Calculated properties

cubic CaO(100) on orthorhombic Ag<sub>2</sub>O<sub>3</sub>(010) / r2SCAN+rVV10 / work of separation 1.71 J/m² / shortest distance across 2.14 Å / interface dipole -2.26 eV
tetragonal AlInAs<sub>2</sub>(112) [zincblende (110)] on orthorhombic InGaN<sub>2</sub>(100) [wurtzite (11-20)] / r2SCAN+rVV10 / work of separation 1.48 J/m² / shortest distance across 1.87 Å / interface dipole 0.77 eV
cubic PbS(110) on monoclinic AlWO<sub>4</sub>(20-1) / r2SCAN+rVV10 / work of separation 0.45 J/m² / shortest distance across 2.45 Å / interface dipole -1.27 eV
orthorhombic Mg<sub>2</sub>SiO<sub>4</sub>(100) on orthorhombic MgSiN<sub>2</sub>(120) / r2SCAN+rVV10 / work of separation 2.29 J/m² / shortest distance across 1.77 Å / interface dipole -1.42 eV
cubic NaF(100) on tetragonal K<sub>2</sub>MgH<sub>4</sub>(001) / r2SCAN+rVV10 / work of separation 0.222 J/m² / shortest distance across 2.48 Å / interface dipole -0.0724 eV
RuAl(110) deposited on NbC(001) / r2SCAN+rVV10 / work of separation 2.99 J/m² / work of adhesion (at most twice the metal's surface energy) 2.99 J/m² / contact angle 83.9 degrees / spacing 1.62 Å
hexagonal Co(0001) on fluorite-type HgF<sub>2</sub>(111) / r2SCAN+rVV10 (remark: this method failed a lab check: work of separation) / work of separation 2.36 J/m²
hexagonal Re(0001) on tetragonal LiOH(001) / r2SCAN+rVV10 (remark: this method failed a lab check: work of separation) / work of separation 0.460 J/m²
hexagonal Mg(0001) on tetragonal CdSiAs<sub>2</sub>(110) / r2SCAN+rVV10 (remark: this method failed a lab check: work of separation) / work of separation 1.04 J/m²
α-Th(100) on hexagonal Nb<sub>3</sub>Te<sub>4</sub>(10-10) / r2SCAN+rVV10 / work of separation 2.08 J/m² / shortest distance across 3.21 Å / contact potential -0.37 eV
cubic HfPdSn(110) on zinc-blende ZnTe(110) / r2SCAN+rVV10 / work of separation 1.90 J/m² / shortest distance across 2.61 Å / interface dipole 0.475 eV
rhombohedral Bi<sub>2</sub>Se<sub>3</sub>(0001) on cubic SrZrO<sub>3</sub>(100) / r2SCAN+rVV10 / work of separation 0.41 J/m² / shortest distance across 3.01 Å / interface dipole 0.12 eV
orthorhombic CaZrO<sub>3</sub>(010) on tetragonal BaSrTi<sub>2</sub>O<sub>6</sub>(110) [perovskite (100)] / r2SCAN+rVV10 / work of separation 3.02 J/m² / shortest distance across 1.91 Å / interface dipole -2.10 eV
Cd(0001) deposited on B-ended MgB<sub>2</sub>(0001) / r2SCAN+rVV10 / work of separation 2.00 J/m² / work of adhesion (at most twice the metal's surface energy) 0.92 J/m² / contact angle 0 degrees / spacing 2.17 Å
Pnma IrSi(010) on P-4m2 AlInP2(100) [zincblende (110)] / r2SCAN+rVV10 (remark: this method failed a lab check: work of separation) / work of separation 2.12 J/m²
I4/mmm La2BiO2(101) on P-4m2 AlInAs2(100) [zincblende (110)] / r2SCAN+rVV10 (remark: this method failed a lab check: work of separation) / work of separation 0.933 J/m²
cubic TiN(100) on orthorhombic CsO(013), lattice match 2 / r2SCAN+rVV10 (remark: this method failed a lab check: work of separation) / work of separation 0.220 J/m²
P-4m2 AlGaAs2(100) [zincblende (110)] on Cmc21 BaMgF4(010) / r2SCAN+rVV10 / work of separation 0.93 J/m² / shortest distance across 1.89 Å / interface dipole 1.77 eV
C-type Lu<sub>2</sub>O<sub>3</sub>(100) on tetragonal Ba<sub>2</sub>HfS<sub>4</sub>(001) / r2SCAN+rVV10 / work of separation 1.21 J/m² / shortest distance across 2.32 Å / interface dipole 0.25 eV
I-4 Ni3P(110) on F-43m ZnTe(110) / r2SCAN+rVV10 (remark: this method failed a lab check: work of separation) / work of separation 1.07 J/m²
tetragonal SnO<sub>2</sub>(100) on monoclinic LaTaO<sub>4</sub>(100) / r2SCAN+rVV10 / work of separation 0.790 J/m² / shortest distance across 2.36 Å / interface dipole 1.85 eV
tetragonal CoGa<sub>3</sub>(111) on hexagonal Sr(0001) / r2SCAN+rVV10 / work of separation 1.80 J/m² / shortest distance across 3.07 Å / contact potential 1.80 eV
Sc(0001) deposited on CoSi<sub>2</sub>(111) / r2SCAN+rVV10 (remark: this method failed its lab check) / work of separation 4.01 J/m² / work of adhesion (at most twice the metal's surface energy) 3.00 J/m² / contact angle 0 degrees
rhombohedral Bi<sub>4</sub>Se<sub>3</sub>(0001) on orthorhombic BaBr<sub>2</sub>(001) / r2SCAN+rVV10 (remark: this method failed a lab check: work of separation) / work of separation 0.253 J/m²
1T-PdTe<sub>2</sub>(0001) on tetragonal BaTiO<sub>3</sub>(100) / r2SCAN+rVV10 (remark: this method failed a lab check: work of separation) / work of separation 0.44 J/m²
trigonal CaCd<sub>2</sub>P<sub>2</sub>(0001) on chalcopyrite AgGaTe<sub>2</sub>(110) / r2SCAN+rVV10 / work of separation 0.44 J/m² / shortest distance across 2.39 Å / interface dipole -1.08 eV
Fm-3m Al(111) on I4/mcm KInTe2(100) / r2SCAN+rVV10 (remark: this method failed a lab check: work of separation) / work of separation 0.350 J/m²
Im-3m Li(100) on Pnma ZrPtGe(100) / r2SCAN+rVV10 / work of separation 2.46 J/m² / shortest distance across 2.52 Å / contact potential -2.03 eV
monoclinic Nb<sub>2</sub>O<sub>5</sub>(001) on monoclinic Y<sub>2</sub>SiO<sub>5</sub>(20-1) / r2SCAN+rVV10 / work of separation 1.58 J/m² / shortest distance across 2.02 Å / interface dipole 1.07 eV
Im-3m Li(110) on I4/mcm Ta5Ge3(211) / r2SCAN+rVV10 / work of separation 1.99 J/m² / shortest distance across 2.49 Å / contact potential -1.14 eV
orthorhombic Nb<sub>2</sub>B<sub>3</sub>(111) on monoclinic In<sub>2</sub>Ge<sub>2</sub>O<sub>7</sub>(111) / r2SCAN+rVV10 (remark: this method failed a lab check: work of separation) / work of separation 2.39 J/m²
cubic Laves phase NdPt<sub>2</sub>(110) on hexagonal WC(11-20), lattice match 2 / r2SCAN+rVV10 / work of separation 3.78 J/m² / shortest distance across 2.01 Å / contact potential -1.10 eV